Computed values

Compound, Symmetry, Functional, Result
MnNiIrAl, F-43m, DFT-r2SCAN, Mn 3d PDOS at E_F (states/eV/Mn atom) 0.12; Ni 3d PDOS at E_F (states/eV/Ni atom) 0.24; Ir 5d PDOS at E_F (states/eV/Ir atom) 0.27; Al 3p PDOS at E_F (states/eV/Al atom) 0.15
NiTeSe, Cm, r²SCAN+rVV10, Ni 3d PDOS at E_F (states/eV/Ni atom) 0.40; Te 5s PDOS at E_F (states/eV/Te atom) 0.012; Te 5p PDOS at E_F (states/eV/Te atom) 0.41; Se 4p PDOS at E_F (states/eV/Se atom) 0.37